Q: What does SevenNet-l3i5 (machine-learned potential) give for Si4GeSn3 [Cm]?
A: The K0 is 63 GPa.

Task: estimate the r²SCAN result for BaPtP [P213].
Answer: K0 88 GPa